bismuth disulfide (BiS$_2$) (C2/m), (001) slab, top layer S, then Bi, from the bulk band edges; HSE06; valence band maximum below the vacuum level: 5.32 eV
Hg$_3$BeS$_4$ (I$\bar{4}$2m), (102) slab, top layer S, then Hg$_3$BeS$_2$, from the bulk band edges; r2SCAN; valence band maximum below the vacuum level: 5.98 eV